Simulation summary

formula & space group & functional & La–In nearest-neighbor distance [Å] & Sr–In nearest-neighbor distance [Å] & smallest strontium–strontium separation d_min [Å] \\
\hline
SrLaIn & #156 & DFT (r2SCAN) & 3.27 & 3.28 & 3.77 \\